rVV10 predicts that monoclinic MnMoS4 [P2/m, monoclinic] (remark: doubtful; another spin order may be lower) has a net moment of 1.50 μB/formula unit.

LDA predicts that cubic FeNiS2 [Fd-3m, cubic] (remark: another spin order may be lower) has a magnetic moment of 2.25 μB per formula unit.

r2SCAN+rVV10 gives Ge3As2Te6 [R-3m] a total magnetic moment of 0.00 μB/formula unit.

HSE gives zinc-blende ZnS a net moment of 0.00 μB/formula unit.

HSE12 gives rhombohedral NiGaSi2O6 [R3, rhombohedral] (remark: another spin order may be lower) a total moment μ_tot of 1.02 μB per formula unit.

GGA-PBEsol gives Mn2AlB2 MAB phase [Cmmm, orthorhombic] (remark: other calculations of this phase find no net moment) a magnetic moment per formula unit of 0.69 μB.

r²SCAN predicts that tetragonal Cs2CoClF5 [I4mm, tetragonal] (remark: doubtful: the run may have ended in a false, metastable or unconverged electronic or spin state; another spin order may be lower) has a net magnetic moment of 5.00 μB per formula unit.

r2SCAN+rVV10 predicts that ThI2Cl2 [C2/c] has a net moment per formula unit of 0.00 μB.

r²SCAN gives Sc4Ni4Ge7 [I4/mmm] a total magnetic moment per formula unit of 0.00 μB.

r²SCAN predicts that hexagonal MnNiP [P-62m, hexagonal] has a magnetic moment per formula unit of 0.00 μB.

optB88-vdW gives 2H-WSe2 [P63/mmc] a total spin moment per formula unit of 0.00 μB.

r²SCAN predicts that orthorhombic Sr18NiTi6Ge2O36 [Fmmm, orthorhombic] has a net moment per formula unit of 0.00 μB.

r²SCAN gives cubic Mn4Zn3Ga [Im-3m, cubic] a net magnetic moment of 14.91 μB/formula unit.

GGA-PBE predicts that La2MnZn4Pb [Cmcm] has a total magnetic moment per formula unit of 0.00 μB.

r2SCAN+rVV10 gives hexagonal CsMnBr3 [P6_3/mmc, hexagonal] (remark: in its own antiferromagnetic order) a magnetic moment of 0.00 μB/formula unit.

r²SCAN gives BaSrCrWO6 [F-43m] a total spin moment per formula unit of 2.0 μB.